Computed values

compound; symmetry; functional; remark; result
orthorhombic Ga₃SbAs₂; Imm2, no. 44; r2SCAN+rVV10; -; total magnetic moment 0.00 μB per formula unit
cubic Fe₂NbSi; Fm3̄m, no. 225; PBEsol+SOC; other calculations of this phase find no net moment; magnetic moment 0.95 μB per formula unit
orthorhombic AuAgPdCr; Pmmm, no. 47; r²SCAN; another spin order may be lower; net magnetic moment 4.30 μB per formula unit
Na4FeO2F3; P21/m; r2SCAN+U; the magnetic order is undecided; magnetic moment per formula unit 5.0 μB
monoclinic Pt₄Mn; P2/m, no. 10; r²SCAN; -; net magnetic moment per f.u. 0.00 μ_B
tetragonal Co₄NiMn₅; P4/mmm, no. 123; PBEsol; another spin order may be lower; net magnetic moment 20.61 μB per formula unit
cubic NiFe; Pm3̄m, no. 221; WC; -; net magnetic moment 3.47 μB per formula unit
monoclinic Pd₃Cu₂O₈; C2/m, no. 12; r2SCAN+U; -; magnetic moment per formula unit 0.00 μB
1T-CrSe₂; -; r²SCAN; -; magnetic moment per formula unit 2.31 μB
Pd5Mn2Sb; I4/mmm; LDA; not the ground state; net magnetic moment 8.44 μB per formula unit
Ti3MoGa2; P-3m1; PBEsol; -; magnetic moment 0.00 μB/formula unit
TiAl2Ge; I-4m2; r²SCAN; -; total magnetic moment 0.00 μB/formula unit